First-principles data

CsKNa2Te2 (space group P2_1/m) / MACE-MPA-0 (machine-learned potential) / bulk modulus B 16 GPa
Hf5Si3/4H-SiC(000-1) Schottky junction / r2SCAN with HSE06 band edges (remark: this method failed its lab check) / n-type barrier height 0.83 eV / p-type barrier height 2.31 eV
La3GaO (space group Pm-3m) / r2SCAN+rVV10 (remark: metallic, and in good metals electrons carry most of the heat) / electronic part of the thermal conductivity (WF law, r2SCAN, 300 K) 26 W m⁻¹ K⁻¹ / bulk modulus divided by modulus of rigidity 1.86 / vl 4.38 km/s / transverse sound velocity 2.45 km/s / vm 2.73 km/s / Debye temperature (ΘD) 278 K / minimum lattice contribution to the thermal conductivity 0.61 W m⁻¹ K⁻¹
amorphous Sc2O3, Hf on Sc's site / DFT-HSE06 (remark: this method failed its lab check; a learned potential made the glass; the carrier often lies away from the defect) / site-to-site spread (1σ) of the (+1/-1) transition level above the valence band maximum 0.12 eV
(100)-oriented half-Heusler RhSbTi surface (space group F-43m), half a plane of Rh termination above TiSb / DFT-r2SCAN / surface energy σ 1.81 J/m^2
(100)-oriented Nb24O25 surface (space group Pm-3m) / DFT-r2SCAN / surface energy σ 1.56 J/m^2
BaCuScTe2Se (space group Cmcm), Ba vacancy, in the growth that favours it most / r2SCAN+rVV10 with HSE06 band edges / charge-state 0 formation energy (EF at the VB maximum) 1.41 eV / charge-state -1 formation energy (EF at the VB maximum) 1.42 eV / charge-state -2 formation energy (EF at the VB maximum) 1.48 eV
Lu5O12Os2 (space group C2/m) / DFT-r2SCAN / highest spin moment in any atom-centred sphere 0.70 μB
AgBiO2 (space group P2_1/m) / r2SCAN with spin–orbit coupling / Seebeck coefficient S of the undoped material at 900 K -407 μV K⁻¹
Al7Pd2Y3 (space group R-3m) / DFT-r2SCAN / ωp 4.23 eV / rms Fermi velocity ⟨v_F²⟩^(1/2) 5.50 ×10⁵ m/s / ρλ 15.9 ×10⁻¹⁶ Ω m² / minimum unscreened plasma frequency 3.28 eV / maximum plasma energy ħω_p 4.63 eV / figure of merit ρλ along the optimal transport axis 13.1 ×10⁻¹⁶ Ω m²
As5Co5Nb4 (space group I-4) / DFT-r2SCAN / magnetic moment per atom 0.00 μB/atom
CuDy3GeSe7 (space group P6_3), Dy-on-Ge antisite, in the growth limit that most favours this defect / r2SCAN with HSE06 band edges / charge-state 0 formation energy (EF at the VB maximum) 3.10 eV / charge-state -1 formation energy (EF at the VB maximum) 3.14 eV
Ca4CoCuAg2N2 (space group I4/mmm), on the lattice of Sr4CoCuAg2N2 / DFT-PBEsol / lowest zone-center optical phonon frequency (negative if imaginary) 13.76 cm⁻¹
Ge2HfO8Si (space group C2/m), Sn atom occupying a Ge lattice site, 1 in every 4 substituted / DFT-PBEsol / ΔE_sub 0.31 eV
FeNi2Ti3 (space group P4/mmm) / r2SCAN with spin–orbit coupling / μ_orb of Ni (spins ∥ c) 0.008 μB / μ_orb of Ni (spins ∥ a) 0.003 μB
(130)-oriented monazite NdO4V surface / DFT-r2SCAN / surface energy σ 0.71 J/m^2
RbAgMgSe2 (space group Cmme) / r2SCAN+rVV10 / electron effective mass for density of states calculations 0.44 m_0 / CB effective density of states at 300 K 7.3e+18 cm^-3 / energy separation between the two lowest conduction bands 0.40 eV / mh* 0.73 m_0 / hole density-of-states effective mass 0.97 m_0 / effective DOS Nv (T = 300 K) 2.4e+19 cm^-3
(110)-oriented FeN surface (space group F-43m), FeN termination above FeN / DFT-r2SCAN / atom-projected moment m of the Fe atoms closest to the surface 2.87 μB
rhombohedral RbHoSe2(0001) on a tetragonal HfO2(101) substrate / r2SCAN+rVV10 with HSE06 band edges (remark: 4f levels left out) / barrier height for holes going from RbHoSe2 to HfO2 5.79 eV / barrier height for electrons going from HfO2 to RbHoSe2 2.05 eV
LiCoGe (space group P4/nmm) / DFT-r2SCAN / cobalt 3d occupation number per atom 8.0 / band center ε_3d − EF of occupied Co states -1.52 eV / germanium 4s occupation number per atom 1.5 / band center ε_4s − EF of occupied Ge states -8.66 eV / germanium 4p occupation number per atom 3.2 / band center ε_4p − EF of occupied Ge states -2.86 eV
TiNb2Se6 (space group C2/m) / r2SCAN+rVV10 / shear elastic modulus 28.7 GPa / Young's modulus (Y) 70.2 GPa / Poisson ratio (ν) 0.22 / calculated density 5.93 g/cm3 / bulk modulus −V(∂P/∂V) 35.9 GPa / Ranganathan–Ostoja-Starzewski anisotropy index 2.6
TiSn3O8 (space group Immm), Ti vacancy / r2SCAN with HSE06 band edges (remark: further charges may be stable) / zero-phonon line energy E_ZPL for capture of an electron by the defect with charge -3 1.79 eV / structural relaxation energy after a defect of charge -3 captures an electron 0.89 eV / average phonon energy for electron capture in charge state -3 54 meV / lower limit on the Huang–Rhys factor for electron capture by a center of charge -3 16.4 / classical barrier height Eb for radiationless electron capture at defect charge -3 0.23 eV / peak photon energy emitted if electron capture by the -3 charge state is radiative 0.90 eV
Ca3O12PbTi4 (space group Pm) / DFT-r2SCAN / electron effective mass along [10−1] 0.66 m_0 / me* along b 0.74 m_0
D022 Al3V / AM05 / magnetic moment per atom 0.00 μB/atom